First-principles data

| crystal | symmetry | case | theory | remark | result |
|---|---|---|---|---|---|
| TiMnRuIr intermetallic | No. 216 | - | r2SCAN + SOC | - | orbital moments (spins along [1 −1 1], Ti) 0.001 μB; orbital moments (spins along [1 −1 1], Ru) 0.004 μB |
| SrAgZnSi2 | I-4m2 | - | PBEsol | - | formation energy -0.37 eV per atom |
| potassium iron selenide (K3Fe2Se4) | No. 62 | at a temperature of 300 K | r2SCAN+rVV10 | - | lattice thermal conductivity 0.70 W/(m K); isotopically pure lattice thermal conductivity 0.71 W/(m K); lattice thermal conductivity in 100 nm grains 0.60 W/(m K); lattice thermal diffusivity 0.48 mm²/s; isochoric heat capacity 1.45 MJ/(m³ K); heat capacity weighted anharmonic linewidth percent of frequency 3.0 |
| Nb2RhIrSn2 intermetallic | No. 6 | - | r2SCAN | - | formation energy -0.62 eV per atom |
| Am1 Na8 O18 Si6 | No. 166 | - | r2SCAN | - | magnetisation 0.14 T |
| Zr3Pd2Zn4 | Cccm | - | r2SCAN | - | electrons per atom (filled shells, Zr 4d) 3.4; band centre from the Fermi level (filled shells, Zr 4d) -2.08 eV; electrons per atom (filled shells, Pd 4d) 9.3; band centre from the Fermi level (filled shells, Pd 4d) -3.48 eV; electrons per atom (filled shells, Zn 3d) 9.9; band centre from the Fermi level (filled shells, Zn 3d) -7.52 eV |
| ordered ZrI1.5Br1.5 | No. 189 | - | r2SCAN+rVV10 | - | formation energy -1.34 eV per atom |
| a-Ca0.36Mg0.25Si0.39 | - | - | r2SCAN | a learned potential made the glass | density 2.125 g/cm³; formation energy -0.269 eV/atom |
| zirconium nickel silicide (Zr4NiSi) | No. 97 | - | MACE-MPA-0 (machine-learned potential) | - | lowest optical phonon at the zone centre (negative if imaginary) 84.54 cm⁻¹ |
| Al1 As2 Ga2 P1 | No. 119 | - | r2SCAN | - | lowest optical phonon at the zone centre (negative if imaginary) 88.19 cm⁻¹; mean electronic relative permittivity 9.611; long-wavelength refractive index (mean over directions) 3.100 |
| lanthanum nickel silicide (La2NiSi3) | No. 69 | - | r2SCAN | - | nearest neighbours (Ni–Si) 2.28 Å; nearest neighbours (La–Si) 3.20 Å |
| C54 TiSi2 | - | -3.6% (001) biaxial strain, out-of-plane dimension fixed | AM05 | - | density of states within about 0.2 eV of the Fermi level 0.355 states/eV per atom; energy relative to the unstrained cell 48.10 meV/atom; mean in-plane stress, positive in tension -17.18 GPa |
| praseodymium aluminum nitride (Pr3AlN) | No. 221 | - | r2SCAN+rVV10 | - | elastic constant (C11) 170 GPa; elastic constant (C12) 35.8 GPa; elastic constant (C44) 49.7 GPa |
| ordered CuIn0.5Al0.5S2 | No. 121 | - | r2SCAN | - | volume 19.7 Å³ per atom |
| scandium hafnium tantalum nitride (Sc3Hf3TaN8) | No. 166 | - | r2SCAN | - | states at the Fermi level per eV per atom of its element (Sc 3d) 0.25; states at the Fermi level per eV per atom of its element (Hf 5d) 0.26; states at the Fermi level per eV per atom of its element (Ta 5d) 0.15; states at the Fermi level per eV per atom of its element (N 2p) 0.053 |
| Cl6 Ge2 Sr1 | No. 12 | - | HSE06 | - | calculated band gap 3.80 eV |
| Mg6GaSn5 intermetallic | No. 10 | - | r2SCAN | - | states at the Fermi level per eV per atom of its element (Ga 4s) 0.089; states at the Fermi level per eV per atom of its element (Ga 4p) 0.48; states at the Fermi level per eV per atom of its element (Sn 5s) 0.070; states at the Fermi level per eV per atom of its element (Sn 5p) 0.44 |
| lanthanum palladium scandium telluride (LaPdScTe3) | No. 11 | conduction-band electrons | r2SCAN + SOC | The undoped crystal's own electrons and holes change the coefficient by 10 μV/K or more up to 10²⁰ per cm³ at 300 K, up to 10²⁰ at 600 K and up to 10²⁰ at 900 K, and the second set's often at heavier doping and lower temperature too. Those values hang on the overlap, and on giving electrons and holes the same relaxation time. r2SCAN can close a real gap. HSE06 gives these bands no gap | Seebeck coefficient at 900 K (doping 1e+18 per cm³) -26 μV/K; Seebeck coefficient at 900 K (doping 1e+19 per cm³) -28 μV/K; Seebeck coefficient at 900 K (doping 1e+20 per cm³) -49 μV/K; Seebeck coefficient at 900 K (doping 1e+21 per cm³) -62 μV/K |
| non-crystalline Ti–O (33.3 at.% Ti and 66.7 at.% O) | - | calcium at an interstitial site, avg. over sites | r2SCAN | the same calculation in HSE06 failed its lab check; a learned potential made the glass | transition level above valence band (+2/+1) 2.77 eV; transition level above valence band (+1/0) 2.94 eV |
| Ga2AlSb2P | Imm2 | - | PBEsol | doubtful | mean electronic relative permittivity 14.11; long-wavelength refractive index (mean over directions) 3.757 |
| ZrO2 | P42/nmc | interstitial Ni | DD-RSH-CAM | further charges may be stable | emission width at 300 K (hole capture at charge +1) 0.77 eV |
| YP(100) with a SrGa4(112) overlayer | - | - | r2SCAN+rVV10 | - | work of separation 0.98 J/m²; shortest distance across 2.49 Å; contact potential -0.18 eV |
| UFe4Al8 intermetallic | No. 139 | - | r2SCAN | - | magnetisation 0.13 T; spin polarisation at Fermi level 9 % |
| NiSnTeO6 | P-31c | (0001) surface, ending in half a plane of Sn over 3 O | r2SCAN+U | - | outer atoms move out from slab middle (Sn) 0.01 Å |
| potassium calcium manganese chloride (KCa2MnCl8) | No. 10 | - | r2SCAN+U+rVV10 | - | energy above hull 80 meV/atom; density 2.35 g/cm³ |
| TiTa2Mo3 intermetallic | No. 123 | - | r2SCAN | - | calculated band gap with spin-orbit coupling 0.00 eV |
| non-crystalline SiOxNy (O:N = 36:64) | - | - | r2SCAN+rVV10 | a learned potential made the glass | harmonic heat capacity (500 K) 0.960 J/(g K); harmonic heat capacity (600 K) 1.03 J/(g K) |
| amorphous Ge31Si22Te30Se17 | - | - | r2SCAN+rVV10 | a learned potential made the glass | density 4.49 g/cm³ |
| Y9In3N2 | P-3m1 | - | r2SCAN | - | thermal expansion at 300 K (a) 11.6 ppm/K; thermal expansion at 300 K (b) 11.6 ppm/K; thermal expansion at 300 K (c) 11.5 ppm/K |
| Sc2PdAg | P4/mmm | (001) surface, ending in Ag over Sc and, on the other side, ending in Sc over Pd | r2SCAN | - | mean surface energy 1.33 J/m²; mean tensile surface stress averaged over directions 1.6 N/m |
| Y5Sb4P | I4/mmm | - | r2SCAN+rVV10 | - | elastic constant (C11) 123 GPa; elastic constant (C12) 61.5 GPa; elastic constant (C13) 20.3 GPa; elastic constant (C33) 167 GPa; elastic constant (C44) 30.6 GPa; elastic constant (C66) 73.7 GPa |
| non-crystalline As0.19Te0.13Se0.37S0.31 | - | - | r2SCAN+rVV10 | a learned potential made the glass; this method failed its lab check; its conductivities tend to be low | Allen-Feldman thermal conductivity (600 K) 0.141 W/(m K) |